Simulation summary

r2SCAN predicts that cubic barium cadmium oxide BaCd3O4 (Pm-3m) (remark: doubtful: it includes the strain energy of another functional's geometry) has a ΔE_mix vs. Fm-3m CdO and Fm-3m BaO of 190.1 meV/atom.